Computed values

Föppl-structure Li2O2 was studied in AFQMC on cohesion (with the RPA's size correction), where its AFQMC cohesive energy equals 3.75 eV atom⁻¹ and its correlation fraction of the cohesive energy (E_coh^corr/E_coh) equals 45.2 %.
Within AFQMC on cohesion (with the RPA's size correction), SnAl2Te (No. 122) is found to have an AFQMC cohesive energy of 3.43 eV atom⁻¹ and a correlation fraction of the cohesive energy (E_coh^corr/E_coh) of 42.9 %.